Computed values

TiCoPdSn in F-43m | r2SCAN meta-GGA | volume of the unit cell (Z = 4) 248.3 Å³ | volume per atom 15.52 Å³
SrAg2Pt in Cmcm | DFT (PBEsol) | volume of the unit cell (Z = 4) 341.9 Å³ | volume per atom 21.37 Å³
Ta5Al2C3 in R-3m | PET-OMat-S (machine-learned potential) | volume of the unit cell (hexagonal axes, Z = 3) 416.5 Å³
L12 Pd3Fe in Pm-3m | PET-OMat-S (machine-learned potential) | volume of the unit cell 58.76 Å³ | number of formula units Z 1 | volume per atom 14.69 Å³
LaCoC2 in Amm2 | r2SCAN meta-GGA | volume of the unit cell 108.9 Å³ | number of atoms in the cell 8 | volume per atom 13.61 Å³
Pb2Sn2S3Te in Pmm2 | r2SCAN meta-GGA | volume of the unit cell (8 atoms) 224.9 Å³
IrNiSi in F-43m | DFT-LDA | volume of the unit cell 161.9 Å³ | number of formula units Z 4
SrBrCl in Pnma | DFT (PBE) | volume of the unit cell (Z = 4) 339.4 Å³ | volume per atom 28.28 Å³
GeP2 in Pa-3 | TM | volume of the unit cell 203.9 Å³ | number of atoms in the cell 12 | volume per atom 16.99 Å³
SrAu2MgGe in Imm2 | r²SCAN+SOC | volume of the unit cell (10 atoms) 220.2 Å³
Cs2LaBiS4 in P2/m | DFT (PBEsol) | volume of the unit cell 244.5 Å³ | number of formula units Z 1
V2MoN3 in Immm | PET-OMat-S (machine-learned potential) | volume of the unit cell (Z = 2) 111.1 Å³
Sc5FeSe6 in P-31m | r2SCAN meta-GGA (remark: not the ground state) | volume of the unit cell (Z = 1) 242.6 Å³ | volume per atom 20.22 Å³
Ba2Ir2BGe2 in C2/m | PET-OMAD-S (machine-learned potential) | volume of the unit cell 315.3 Å³ | number of atoms in the cell 14
1T-RhTe2 in P-3m1 | vdW-DF (remark: doubtful: it relaxed to a cell whose proportions differ from the given one's by over 8%) | volume of the unit cell 81.27 Å³ | number of formula units Z 1
YNiIn in P-62m | r2SCAN meta-GGA | volume of the unit cell (9 atoms) 180.2 Å³
Cu3Zn5 in Cmmm | MACE-MPA-0 (machine-learned potential) | volume of the unit cell 213.1 Å³ | number of formula units Z 2 | volume per atom 13.32 Å³
TlCrS2 in Cm | DFT (PBE) | volume of the unit cell (Z = 4) 357.1 Å³
Na2Cu2ZnTe3 in P63mc | r2SCAN meta-GGA | volume of the unit cell (16 atoms) 401.3 Å³ | volume per atom 25.08 Å³
ScAlN2 in Pmm2 | r2SCAN meta-GGA | volume of the unit cell 119.4 Å³ | number of atoms in the cell 12 | volume per atom 9.952 Å³
BaTiS3 in P63/mmc | DFT (PBEsol) | volume of the unit cell (10 atoms) 219.8 Å³ | volume per atom 21.98 Å³
RuZn2Cu4 in R3m | DFT (PBEsol) | volume of the unit cell (hexagonal axes, 21 atoms) 259.8 Å³
Ca2La4Pd3Pt3 in I4/mmm | PET-MAD-S 1.6 (machine-learned potential) | volume of the unit cell 555.4 Å³ | number of formula units Z 2
PbSn7Te8 in R3m | r²SCAN+rVV10 | volume of the unit cell (hexagonal axes) 1550 Å³ | number of atoms in the cell 48
ZrTiS6 in Pm | vdW-DF-cx | volume of the unit cell 154.2 Å³ | number of atoms in the cell 8
Mg2Sn2SiO8 in C2/m | DFT (PBEsol) | volume of the unit cell (26 atoms) 295.5 Å³
YAlF6 in Fm-3m | PBE0 | volume of the unit cell (Z = 4) 503.0 Å³ | volume per atom 15.72 Å³
Cu(OH)Br in Pbca | r²SCAN+rVV10 | volume of the unit cell 469.1 Å³ | number of formula units Z 8 | volume per atom 14.66 Å³
TiMoCN in R3m | DFT (PBE) | volume of the unit cell (hexagonal axes) 120.9 Å³ | number of formula units Z 3 | volume per atom 10.08 Å³
Y4Rh3Pt9 in R-3m | r2SCAN meta-GGA | volume of the unit cell (hexagonal axes) 2595 Å³ | number of atoms in the cell 144
SbAs3Te6 in P21/m | r²SCAN+D4 | volume of the unit cell 632.0 Å³ | number of atoms in the cell 20
TiPtSi in P63mc | r2SCAN meta-GGA | volume of the unit cell (6 atoms) 92.11 Å³ | volume per atom 15.35 Å³